{"formula": "RbTlSiSe2S", "sg": "C2/m", "xc": "r²SCAN+rVV10", "bulk modulus [GPa]": 18}
{"formula": "In₂ZnBa₃", "sg": "#65", "xc": "r2SCAN meta-GGA", "energy of formation [eV/atom]": -0.40}
{"formula": "C₉H₁₃EuN₄O₉", "sg": "#2", "xc": "r²SCAN+rVV10", "elastic constant (C24) [GPa]": -6.3, "elastic constant (C25) [GPa]": 1.5, "elastic constant (C26) [GPa]": 16.5, "elastic constant (C34) [GPa]": -13.9, "elastic constant (C35) [GPa]": 13.8, "elastic constant (C36) [GPa]": -3.3}
{"formula": "BaHo2S4", "sg": "Pnma", "xc": "r²SCAN+rVV10", "volume [Å³/atom]": 25.1}
{"formula": "Cu2MnHfS4", "sg": "I-42m", "xc": "r2SCAN meta-GGA", "field gradient Vzz (Cu) [×10²¹ V/m²]": -0.67, "field gradient's asymmetry (Cu)": 0.02, "quadrupole coupling size (Cu) [MHz]": 3.56, "highest NQR line (Cu) [MHz]": 1.78, "field gradient Vzz (Mn) [×10²¹ V/m²]": 0.82, "field gradient's asymmetry (Mn)": 0.01}
{"formula": "HgCdSe2", "sg": "I-42d", "xc": "r²SCAN+rVV10", "elastic constant (C11) [GPa]": 63.0, "elastic constant (C12) [GPa]": 48.8, "elastic constant (C13) [GPa]": 49.0, "elastic constant (C33) [GPa]": 63.7, "elastic constant (C44) [GPa]": 20.6, "elastic constant (C66) [GPa]": 20.5}
{"formula": "In6MoO12", "sg": "R-3", "case": "interstitial In", "xc": "HSE06 hybrid DFT", "transition level above valence band (+3/+2) [eV]": 2.72, "transition level below conduction band (+3/+2) [eV]": 0.95}
{"formula": "TiBe3", "sg": "R-3m", "xc": "r2SCAN meta-GGA", "log moment slope with log volume": 0.82, "hydrostatic bulk modulus [GPa]": 129}
{"formula": "Pt₄SrSb₄P₂", "sg": "#9", "xc": "r2SCAN meta-GGA", "volume [Å³/atom]": 22.0}
{"formula": "Cu₄RhY", "sg": "#216", "xc": "r2SCAN meta-GGA", "states at the Fermi level per eV per atom of its element (Y 4d)": 1.06, "states at the Fermi level per eV per atom of its element (Rh 4d)": 0.77, "states at the Fermi level per eV per atom of its element (Cu 3d)": 0.13}
{"formula": "PtSe₂Cl₆", "sg": "#2", "xc": "vdW-DF3-opt2", "volume [Å³/atom]": 26.2}
{"formula": "Mn8O21", "sg": "P-1", "xc": "r²SCAN+U", "mean Bader charge (Mn) [e]": 2.03, "mean Bader charge (O) [e]": -0.77}
{"formula": "Sr₂TeI₂", "sg": "#166", "xc": "optB88-vdW", "remark": "without LO-TO splitting", "top optical phonon [cm-1]": 152}
{"formula": "Xe", "sg": "#229", "xc": "DFT-LDA", "volume [Å³/atom]": 51.3}
{"formula": "AlMoTiN", "sg": "#164", "case": "neutral molybdenum monovacancy, 32 atoms per supercell, pure elements as reference", "xc": "r²SCAN+SOC", "defect formation energy [eV]": 0.49}
{"formula": "Ga₃Zn₃Pd₂Rh", "sg": "#189", "xc": "r2SCAN meta-GGA", "shear modulus [GPa]": 31.2, "Young's modulus [GPa]": 86.2, "Poisson ratio": 0.38, "density [g/cm³]": 9.07, "hydrostatic bulk modulus [GPa]": 110, "universal anisotropy index": 1.2}